Computed values

We ran PBEsol+DMFT on Co2Pd2Ni3 (space group Imm2) and found that its Sommerfeld constant is 217.63 mJ/(mol K²). When NiPdTl12 (space group I4/mmm) is calculated with PBEsol+DMFT, the Sommerfeld constant is 21.29 mJ/(mol K²).